Calculated properties

r2SCAN predicts that TiIr2Cu (P4/mmm, No. 123) has a shear modulus of 114 GPa, a Young's modulus of 299 GPa, a Poisson ratio of 0.31, a density of 15 g/cm³, a hydrostatic bulk modulus of 260 GPa and a universal anisotropy index of 0.66.
r2SCAN predicts that CaLaRh2Al (Imm2, No. 44) has a shear modulus of 30.0 GPa, a Young's modulus of 80.3 GPa, a Poisson ratio of 0.34, a density of 6.38 g/cm³, a hydrostatic bulk modulus of 81.8 GPa and a universal anisotropy index of 0.50.
r2SCAN gives Sc4ZrAl (Cmmm) a shear modulus of 39.3 GPa, a Young's modulus of 98.5 GPa, a Poisson ratio of 0.25, a density of 3.66 g/cm³, a hydrostatic bulk modulus of 66.8 GPa and a universal anisotropy index of 0.74.
r2SCAN predicts that BaNb4O6 (P4/mmm, No. 123) has a shear modulus of 121 GPa, a Young's modulus of 302 GPa, a Poisson ratio of 0.25, a density of 6.96 g/cm³, a hydrostatic bulk modulus of 200 GPa and a universal anisotropy index of 0.30.